DFT results

When CrSbO4 (I41md) is calculated with r²SCAN+U, the unit-cell volume is 259.9 Å³ and the number of formula units Z is 4.

When monoclinic In2MgSr2N4 (Cm, No. 8) is calculated with r2SCAN, the unit cell volume (36 atoms) is 585.7 Å³.

When Ba2ZrTiO6 (Fm-3m) is calculated with SevenNet-0 (machine-learned potential), the unit-cell volume (40 atoms) is 567.6 Å³ and the volume per atom is 14.19 Å³.

We ran PBE on CrTeMo2O12 (I4mm) and found that its unit-cell volume (32 atoms) is 478.6 Å³.

When tetragonal AlCuFe (P4/nmm, No. 129) is calculated with r2SCAN, the unit-cell volume (Z = 2) is 73.87 Å³.

When orthorhombic Bi2S3 is calculated with r2SCAN, the unit-cell volume is 521.4 Å³, the number of atoms in the cell is 20 and the volume per atom is 26.07 Å³.

When orthorhombic ZnSiN2 is calculated with r²SCAN+rVV10, the unit cell volume (Z = 4) is 163.5 Å³ and the volume per atom is 10.22 Å³.

When chalcopyrite MgSiP2 (I-42d, No. 122) is calculated with PBEsol, the volume of the conventional unit cell (16 atoms) is 331.7 Å³ and the volume per atom is 20.73 Å³.

When trigonal Zn2Hg2S3Se (P3m1, No. 156) is calculated with PBEsol, the volume of the unit cell is 184.2 Å³ and the number of atoms in the cell is 8.

When Al4Cr3C6 (R-3m) is calculated with PET-OMat-S (machine-learned potential), the unit cell volume (hexagonal axes, Z = 3) is 397.3 Å³.

We ran PBEsol on rhombohedral YRbTe2 (R-3m, No. 166) and found that its unit cell volume (hexagonal axes) is 431.0 Å³, its number of atoms in the cell is 12 and its volume per atom is 35.92 Å³.

When L12 GaFe3 is calculated with PET-OMat-S (machine-learned potential), the unit-cell volume is 48.83 Å³, the number of formula units Z is 1 and the volume per atom is 12.21 Å³.

When tetragonal AlPt4La2Ge3 (P-4m2, No. 115) is calculated with r2SCAN, the conventional cell volume is 194.2 Å³, the number of formula units Z is 1 and the volume per atom is 19.42 Å³.

When trigonal MoWN2 (P3m1, No. 156) is calculated with PET-MAD-S 1.6 (machine-learned potential), the cell volume is 47.36 Å³ and the number of atoms in the cell is 4.

When trigonal Al3GaN3As (P3m1, No. 156) is calculated with PBEsol, the volume of the conventional unit cell is 104.5 Å³ and the number of formula units Z is 1.

When triclinic C10H9Mo2N3O8 (P-1, No. 2) is calculated with r²SCAN+rVV10, the unit cell volume (Z = 2) is 670.7 Å³.